First-principles data

MACE-MPA-0 (machine-learned potential) predicts that Au₂Rh₂Ba₄CN [No. 139] has a unit cell volume (20 atoms) of 532.3 Å³ and a volume per atom of 26.61 Å³.
rev-vdW-DF2 predicts that 1T-MoS2 [P-3m1] has a unit cell volume (3 atoms) of 52.59 Å³.
r2SCAN+rVV10 predicts that NH₄Na₂I₃ [No. 121] has a cell volume (Z = 2) of 457.0 Å³.
SevenNet-l3i5 (machine-learned potential) predicts that SnGeSi [No. 156] has a unit cell volume of 156.0 Å³, a number of formula units Z of 2 and a volume per atom of 26.00 Å³.
PBE gives C₇Si [No. 156] a conventional cell volume (Z = 1) of 55.00 Å³.
PBE predicts that Mn₄BaB [No. 62] has a unit cell volume (24 atoms) of 394.3 Å³.
PBEsol gives Ir8Ag [I4/mmm] a conventional cell volume of 264.6 Å³ and a number of atoms in the cell of 18.
AM05 gives GeSnSbCl [No. 38] a unit cell volume of 201.0 Å³, a number of formula units Z of 2 and a volume per atom of 25.12 Å³.
PBEsol predicts that Mg₃Ag [No. 194] has a volume of the unit cell of 156.0 Å³, a number of formula units Z of 2 and a volume per atom of 19.50 Å³.
SevenNet-l3i5+D3(BJ) (machine-learned potential) gives ZrBaSi₂O₇ [No. 74] a unit cell volume of 473.9 Å³ and a number of formula units Z of 4.
rev-vdW-DF2 predicts that delta-GaSe [P63mc] has a cell volume of 399.4 Å³, a number of atoms in the cell of 16 and a volume per atom of 24.96 Å³.
MACE-MPA-0 (machine-learned potential) predicts that UPdSb [P63/mmc] has a cell volume of 124.9 Å³ and a number of formula units Z of 2.
PBE predicts that NiMo [No. 129] has a conventional cell volume of 53.53 Å³ and a number of atoms in the cell of 4.
PBEsol gives ScHfPd6 [P4/mmm] a volume of the conventional unit cell (Z = 1) of 123.0 Å³.
MS-PBEl predicts that Cu₂Sc₃Mg₃ [No. 189] has a cell volume V of 164.5 Å³ and a number of formula units Z of 1.
PET-MAD-S 1.6 (machine-learned potential) gives AlSc₂Cu₃O₆ [No. 12] a volume of the unit cell (24 atoms) of 282.4 Å³.
r2SCAN+rVV10 gives Hg₂MgTe₃ [No. 9] a conventional cell volume of 823.4 Å³, a number of formula units Z of 4 and a volume per atom of 34.31 Å³.
rev-vdW-DF2 predicts that Si₂Te₃ [No. 1] has a unit cell volume of 667.6 Å³ and a number of atoms in the cell of 20.
PET-OMat-S (machine-learned potential) gives In₂Cu₂Pd₃ [No. 12] a cell volume V (Z = 2) of 223.0 Å³.
rev-vdW-DF2 predicts that Ti4Ta4SiGe3 [Amm2] has a unit cell volume (24 atoms) of 408.7 Å³.
r²SCAN gives UMnTlS₃ [No. 63] a volume of the unit cell (Z = 4) of 613.4 Å³.
PBE gives Cs5BiTe [Pm] a unit cell volume (Z = 1) of 521.1 Å³.
r²SCAN gives Pt₂MgSc₂La [No. 164] a unit cell volume (Z = 1) of 132.1 Å³.
r²SCAN gives PtYbGe₂ [No. 71] a conventional cell volume (Z = 8) of 617.3 Å³.
HSE06 predicts that WPbBaO₆ [No. 149] has a volume of the unit cell (Z = 1) of 147.9 Å³ and a volume per atom of 16.43 Å³.
r2SCAN+rVV10 gives SnK₂GeF₆ [No. 6] a cell volume V (10 atoms) of 182.2 Å³.
MACE-MPA-0 (machine-learned potential) predicts that CsAuSe [Cmcm] has a cell volume (Z = 4) of 465.8 Å³ and a volume per atom of 38.82 Å³.
r²SCAN gives AlGaPtO₅ [No. 9] a cell volume V of 319.7 Å³ and a number of atoms in the cell of 32.
PBEsol gives SnCa₂Te₂Se [No. 12] (remark: doubtful: it relaxed to a cell whose proportions differ from the given one's by over 8%) a unit cell volume (24 atoms) of 711.7 Å³.
LAK predicts that WMoGe2Si2 [Cmmm] has a unit cell volume of 173.6 Å³ and a number of atoms in the cell of 12.
LDA gives Cd₂PbSSe₂ [No. 8] a unit cell volume of 345.9 Å³, a number of formula units Z of 2 and a volume per atom of 28.82 Å³.
r2SCAN+rVV10 gives ThIn₂Br₆ [No. 15] a unit-cell volume of 1142 Å³ and a number of atoms in the cell of 36.